Formula & Symmetry & Case & Method & Remark & Result \\
\hline
orthorhombic Ti3MoIr2 & Cmmm, No. 65 & -0.5% biaxial strain in the (001) plane & HISS & - & N(E) within ~0.2 eV of EF 0.122 states/eV per atom; strain energy Es 1.344 meV atom⁻¹; mean in-plane normal stress in the tension-positive convention -2.864 GPa \\
orthorhombic PtGeS & Pca2_1, No. 29 & - & HSE06 with spin–orbit coupling & - & Seebeck coefficient Sa of the undoped material at 900 K -241 μV K⁻¹; thermoelectric power of the undoped crystal parallel to the b axis at 900 K 17 μV K⁻¹; Seebeck coefficient along c at zero doping and T = 900 K -375 μV K⁻¹ \\
CaS(100) on LaBr3(10-11) & - & - & r2SCAN+rVV10 & - & interfacial work of separation 0.358 J m⁻²; shortest nearest-neighbor distance across the interface 2.81 Å; interface dipole -1.00 eV \\
triclinic Ga2SiS5 & P1, No. 1 & - & r2SCAN+rVV10 & - & volume per atom 21.2 Å3/atom \\
tetragonal Sr4SnSe5 & I4, No. 79 & - & r2SCAN+rVV10 and r2SCAN & - & stiffness coefficient c11 101 GPa; stiffness coefficient c12 24.4 GPa; stiffness coefficient c13 13.0 GPa; stiffness coefficient c33 105 GPa; stiffness coefficient c44 18.5 GPa; stiffness coefficient c66 30.0 GPa \\
trigonal Fe3CoPdCu & P3m1, No. 156 & - & EAM (force field) & - & lowest zone-centre optic mode frequency (negative when imaginary) 127.5 cm⁻¹ \\
orthorhombic CoPdNi4 & Cmmm, No. 65 & +2.25% biaxial strain in the (001) plane, other dimensions held & PET-OMat-S (machine-learned potential) & - & lowest zone-centre optic mode frequency (negative when imaginary) 126.9 cm⁻¹ \\
triclinic MgV2Te2O10 & P-1, No. 2 & - & r2SCAN shifted to the HSE06 gap & - & E_onset (direct absorption, α = 1/μm) 3.35 eV; theoretical absorption onset relative to the band gap 0.19 eV; E_onset (direct absorption, α = 10/μm) 3.55 eV; absorption coefficient at 589 nm from direct transitions 0.00 per μm; ideal solar cell efficiency η (thickness L = 0.5 μm, direct absorption) 1.9 % \\
La3Zn2In & P4/mmm & - & r²SCAN & - & formation energy -0.43 eV/atom \\
monoclinic CaLa2B10O19 & C2, No. 5 & conduction electrons & HSE06 with spin–orbit coupling & The electrons are so heavy that they may hop rather than move in bands, which the calculation assumes & S at carrier concentration 1e+18 cm⁻³ and T = 300 K -745 μV K⁻¹; S at carrier concentration 1e+19 cm⁻³ and T = 300 K -546 μV K⁻¹; S at carrier concentration 1e+20 cm⁻³ and T = 300 K -348 μV K⁻¹; S at carrier concentration 1e+21 cm⁻³ and T = 300 K -148 μV K⁻¹ \\
GaSb(111)A deposited on WS2(0001) & - & - & r2SCAN+rVV10 with HSE06 band edges & - & valence band discontinuity ΔEv (positive if higher in GaSb) 1.09 eV; conduction band discontinuity ΔEc (positive if higher in GaSb) 0.20 eV \\
orthorhombic Cs2Sn2ICl5 & Amm2, No. 38 & - & r2SCAN+rVV10 shifted to the HSE06 gap & - & theoretical absorption onset relative to the band gap 0.04 eV; E_onset (direct absorption, α = 10/μm) 2.36 eV; absorption coefficient at 589 nm from direct transitions 6.6 per μm; ideal solar cell efficiency η (thickness L = 0.5 μm, direct absorption) 29.4 % \\
NaSr3PtO6 & R-3c & - & r²SCAN & - & PDOS(EF) of strontium 4d orbitals per eV per atom of Sr 0.056; PDOS(EF) of platinum 5d orbitals per eV per atom of Pt 1.61; PDOS(EF) of oxygen 2p orbitals per eV per atom of O 0.45 \\
orthorhombic Sr2HgAs2 & Cmc2_1, No. 36 & - & HSE06 & - & theoretical Eg 0.70 eV \\
tetragonal CrCoPt2 & I4/mmm, No. 139 & - & r²SCAN & - & chromium electric field gradient (Vzz) 3.76 ×10²¹ V/m²; Cr quadrupolar asymmetry parameter ηQ 0.41; magnitude of CQ(Cr) 13.6 MHz; highest-frequency Cr NQR line 7.01 MHz; cobalt electric field gradient (Vzz) 4.28 ×10²¹ V/m² \\
rhombohedral Ba3LaLu2ScO9 & R3, No. 146 & temperature: 300 & Boltzmann equation in the hybrid HSE06 & - & direction-averaged lattice thermal conductivity κ_lat at 300 K from the HSE06 phonon BTE 1.58 W/m·K; smallest eigenvalue of κ_lat (HSE06, phonon BTE, T = 300 K) 1.44 W/m·K; ratio of maximum to minimum directional lattice thermal conductivity at 300 K from the Boltzmann transport equation with HSE06 1.29; mean relative phonon linewidth at 300 K (HSE06) 5.0 %; off-diagonal share of the phonon thermal conductivity at 300 K calculated with HSE06 29 % \\
tetragonal Ba2Ac3AsS4 & I4/mmm, No. 139 & - & r²SCAN & - & mass per unit volume 6.20 g/cm3; cohesion energy 5.19 eV/atom; density of states at the Fermi level 0.315 per eV per atom \\
Pd2SnRuTe6 & P2/m & - & r2SCAN+rVV10 & - & mass per unit volume 7.98 g/cm3; energy relative to competing phases 43 meV atom⁻¹; cohesion energy 3.74 eV/atom; density of states at the Fermi level 0.31 per eV per atom \\
tetragonal Rb2SeI2Cl4 & I4/m, No. 87 & interstitial H atom (H_i) & r2SCAN+rVV10 with HSE06 band edges & - & (+1/0) donor level above the valence band 0.93 eV; (+1/0) donor level below the conduction band 1.07 eV \\
monoclinic InAsSe3 & C2/m, No. 12 & - & r2SCAN+rVV10 shifted to the HSE06 gap & - & theoretical absorption onset relative to the band gap 0.35 eV; E_onset (direct absorption, α = 10/μm) 2.96 eV; absorption coefficient at 589 nm from direct transitions 2.7 per μm; ideal solar cell efficiency η (thickness L = 0.5 μm, direct absorption) 18.4 % \\
tetragonal PdPtSe2 & P-4m2, No. 115 & - & r²SCAN & - & 450 nm reflectance 43 %; 550 nm reflectance 43 %; 633 nm reflectance 46 %; 650 nm reflectance 46 % \\
Ba3ScTe2O9 & P-3m1 & - & r²SCAN & - & plasma energy 2.02 eV; Fermi-surface rms average of vF 4.46 ×10⁵ m/s; bulk resistivity × electron mean free path 54.5 ×10⁻¹⁶ Ω m²; ωp,min 1.23 eV; maximum plasma energy ħω_p 2.31 eV; electrical resistivity times electron mean free path (ρ·λ) for transport along the best axis 42.2 ×10⁻¹⁶ Ω m² \\
monoclinic HfO2 & P21/c & C on O's site next to interstitial F & HSE06 & C_O–F_i(+5) can rearrange into a lower defect; C_O–F_i(+5) may not be converged; C_O–F_i can rearrange into a lower defect; shallow levels aren't counted & maximum stable charge 5 e \\
rhombohedral Pb2SbF & R-3m, No. 166 & - & HSE06 & - & theoretical Eg 0.00 eV \\